Calculated properties

With r2SCAN meta-GGA, we obtain for Li2UNp2S6 (C2/m, #12) an energy above the convex hull of 52 meV per atom, an atomisation energy per atom of 5.06 eV per atom, a mass per unit volume of 5.85 g/cm3 and a heat of formation with spin-orbit effects included of -1.839 eV per atom. Calculations on Tm5As2O10Cl (C2/m, #12) with r2SCAN meta-GGA (remark: 4f levels left out) yield an energy above the convex hull of 0.0 meV per atom and a mass per unit volume of 7.99 g/cm3. Calculations on CeFeSb2 (C2/m) with r2SCAN meta-GGA yield an energy above the convex hull of 79 meV per atom, an atomisation energy per atom of 4.07 eV per atom, a mass per unit volume of 7.37 g/cm3 and a heat of formation with spin-orbit effects included of -0.639 eV per atom. Calculations on Tl3HgNp3S8 (P-1, #2) with r²SCAN+rVV10 yield an energy above the convex hull of 90 meV per atom, an atomisation energy per atom of 4.35 eV per atom, a mass per unit volume of 7.17 g/cm3 and a heat of formation with spin-orbit effects included of -1.157 eV per atom. Calculations on Zn2MnBr6 (Ibam, #72) with r²SCAN+U+rVV10 yield an energy above the convex hull of 50 meV per atom and a mass per unit volume of 4.01 g/cm3. In the lab, Zn3As2O6 (Pbam) shows a density of 4.27 g/cm³ (reinerite, specific gravity). Calculations on Zn3As2O6 (zinc orthoarsenite) (Pbam, #55) with r2SCAN meta-GGA yield an energy above the convex hull of 0.0 meV per atom, an atomisation energy per atom of 3.99 eV per atom and a mass per unit volume of 4.26 g/cm3. Calculations on TlGd2Cu3S5 (Cmcm, #63) with r2SCAN meta-GGA yield an energy above the convex hull of 13 meV per atom, an atomisation energy per atom of 4.58 eV per atom, a mass per unit volume of 6.38 g/cm3 and a heat of formation with spin-orbit effects included of -1.238 eV per atom. With r2SCAN meta-GGA, we obtain for Rb2SrF4 (Pbca, #61) an energy above the convex hull of 49 meV per atom, an atomisation energy per atom of 4.38 eV per atom and a mass per unit volume of 3.59 g/cm3. Calculations on CdPb2O2At2 (C2/m) with r²SCAN+rVV10 yield an energy above the convex hull of 2 meV per atom, a mass per unit volume of 8.77 g/cm3 and a heat of formation with spin-orbit effects included of -0.882 eV per atom. Calculations on Cs2TiIBr5 (I4mm, #107) with r²SCAN+rVV10 yield an energy above the convex hull of 6 meV per atom, an atomisation energy per atom of 3.39 eV per atom, a mass per unit volume of 4.45 g/cm3 and a heat of formation with spin-orbit effects included of -1.683 eV per atom. Calculations on Ag6SeS2 (C2/m, #12) with r2SCAN meta-GGA yield an energy above the convex hull of 82 meV per atom, an atomisation energy per atom of 2.90 eV per atom and a mass per unit volume of 6.22 g/cm3. With r²SCAN+rVV10, we obtain for BaSr2Al2As4 (C2/m, #12) an energy above the convex hull of 112 meV per atom, an atomisation energy per atom of 3.94 eV per atom and a mass per unit volume of 4.22 g/cm3. Calculations on La2CuFeO6 (C2/m) with r²SCAN+U yield an energy above the convex hull of 0.0 meV per atom and a mass per unit volume of 6.93 g/cm3. Calculations on Cs4Y2O4(O2) (C2/m, #12) with r2SCAN meta-GGA yield an energy above the convex hull of 72 meV per atom, an atomisation energy per atom of 4.57 eV per atom and a mass per unit volume of 5.19 g/cm3. With r2SCAN meta-GGA, we obtain for ordered Ba0.5Ca1.5Si5O3N6 (P1, #1) an energy above the convex hull of 4 meV per atom, an atomisation energy per atom of 6.03 eV per atom and a mass per unit volume of 3.45 g/cm3. Calculations on MgFeRhO4 (P4_122, #91) with r²SCAN+U yield an energy above the convex hull of 6 meV per atom and a mass per unit volume of 5.36 g/cm3. With r2SCAN meta-GGA, we obtain for Sr3ZnRu2O9 (P-3m1, #164) an energy above the convex hull of 8 meV per atom, an atomisation energy per atom of 5.13 eV per atom and a mass per unit volume of 6.10 g/cm3. With r2SCAN meta-GGA, we obtain for CsRb3K2F6 (C2/m, #12) an energy above the convex hull of 15 meV per atom, an atomisation energy per atom of 3.70 eV per atom and a mass per unit volume of 3.66 g/cm3. Calculations on NiNb2O6 (nickel niobate) (P321, #150) with r²SCAN+U yield an energy above the convex hull of 17 meV per atom and a mass per unit volume of 5.71 g/cm3. Calculations on RbTl4Br2Cl3 (Immm) with r²SCAN+rVV10 yield an energy above the convex hull of 32 meV per atom, an atomisation energy per atom of 3.01 eV per atom, a mass per unit volume of 5.67 g/cm3 and a heat of formation with spin-orbit effects included of -1.223 eV per atom. With r2SCAN meta-GGA, we obtain for Li4ZnSe3 (Cc, #9) an energy above the convex hull of 56 meV per atom, an atomisation energy per atom of 3.15 eV per atom and a mass per unit volume of 3.45 g/cm3. Calculations on LaYTi2O6 (Pmc2_1, #26) with r²SCAN+U yield an energy above the convex hull of 12 meV per atom and a mass per unit volume of 5.73 g/cm3. Calculations on CaMg2MnSe4 (I4/mmm, #139) with r2SCAN meta-GGA yield an energy above the convex hull of 56 meV per atom, an atomisation energy per atom of 3.85 eV per atom and a mass per unit volume of 4.36 g/cm3. With r²SCAN+U+rVV10, we obtain for Ti3Br7Cl (Cm, #8) an energy above the convex hull of 10 meV per atom and a mass per unit volume of 4.13 g/cm3. With r²SCAN+rVV10, we obtain for Ba8RhP3Br4 (R-3m, #166) an energy above the convex hull of 0.0 meV per atom, an atomisation energy per atom of 4.18 eV per atom and a mass per unit volume of 4.64 g/cm3. With r2SCAN meta-GGA, we obtain for Pm(CN2)Cl (P21/m) (remark: 4f levels left out) an energy above the convex hull of 0.0 meV per atom and a mass per unit volume of 4.85 g/cm3. Calculations on Ca2TiSnSi2O10 (P-1, #2) with r2SCAN meta-GGA yield an energy above the convex hull of 1 meV per atom, an atomisation energy per atom of 6.15 eV per atom, a mass per unit volume of 4.05 g/cm3 and a heat of formation with spin-orbit effects included of -3.035 eV per atom. With r²SCAN+rVV10, we obtain for Rb2NaNbSe4 (Fddd, #70) an energy above the convex hull of 39 meV per atom, an atomisation energy per atom of 3.79 eV per atom and a mass per unit volume of 3.65 g/cm3. With r²SCAN+U, we obtain for K2Mn2O3 (P2_1/c, #14) an energy above the convex hull of 0.0 meV per atom and a mass per unit volume of 3.51 g/cm3. With r²SCAN+rVV10, we obtain for RbKAsCl6 (P312, #149) an energy above the convex hull of 117 meV per atom, an atomisation energy per atom of 2.79 eV per atom and a mass per unit volume of 2.32 g/cm3. With r²SCAN+U, we obtain for Cs2KNpF6 (R-3m) an energy above the convex hull of 23 meV per atom and a mass per unit volume of 4.79 g/cm3. With r²SCAN+U, we obtain for KMoF4 (P-1, #2) an energy above the convex hull of 15 meV per atom and a mass per unit volume of 3.59 g/cm3.